Calculated properties

1. cubic CdSe (100)/cubic Si (100) stack: r2SCAN+rVV10 shortest interfacial contact distance 2.27 Å, interfacial dipole energy 0.51 eV